Simulation summary

MnTiAsSb (P3m1) by MACE-MPA-0 (machine-learned potential) => volume of the unit cell 75.60 Å³, number of formula units Z 1
sanmartinite (zinc tungstate) by r2SCAN meta-GGA => unit-cell volume 131.6 Å³, number of formula units Z 2
lanthanum scandate (LaScO₃) (P3m1) by GGA-PBE => volume of the conventional unit cell 70.94 Å³, number of formula units Z 1
Ba₂Hg₂PBiO (Cm) by GGA-PBEsol (remark: doubtful: the cells may differ in a second way, such as a distortion that only some of them made, so their differences needn't come from the stated change) => volume of the unit cell (Z = 2) 401.8 Å³
Rb3Sc2AlSb3H3 (R3) by r2SCAN meta-GGA => conventional cell volume (hexagonal axes, 36 atoms) 1076 Å³, volume per atom 29.90 Å³
TaMo (Pm3̄m) by DFT-LDA => volume of the conventional unit cell 31.88 Å³, number of formula units Z 1
CuSeS (Pmn2₁) by r2SCAN+rVV10 => volume of the unit cell 106.0 Å³, number of atoms in the cell 6
TiGeO₄ (P4̄2₁m) by rigid-ion Morse (force field) => unit cell volume 119.1 Å³, number of atoms in the cell 12
fluorite-type cobalt disilicide (Fm3̄m) by RPBE => unit cell volume 157.6 Å³, number of formula units Z 4
Zn₂GeN₂ (Pc) by r2SCAN meta-GGA => conventional cell volume 985.6 Å³, number of atoms in the cell 80
LaAuGa₃ (I4mm) by MACE-MPA-0 (machine-learned potential) => cell volume 211.6 Å³, number of formula units Z 2
ScInAlGaN4 (Imma) by GGA-PBEsol => unit-cell volume (32 atoms) 331.6 Å³
Li₂Ba₇Cd₂P₁₂O₄₀ (P1̄) by MACE-MPA-0 (machine-learned potential) => cell volume V (63 atoms) 953.1 Å³, volume per atom 15.13 Å³
full-Heusler TiCo₂Sn by DFT-LDA (remark: doubtful) => volume of the unit cell 211.3 Å³, number of formula units Z 4
arsenic triselenide (As₂Se₃) (P3̄m1) by rev-vdW-DF2 => volume of the unit cell 118.8 Å³, number of formula units Z 1
cesium potassium antimonide (CsK₂Sb) (Fm3̄m) by PET-MAD-S 1.6+D3(BJ) (machine-learned potential) => volume of the unit cell 613.2 Å³, number of atoms in the cell 16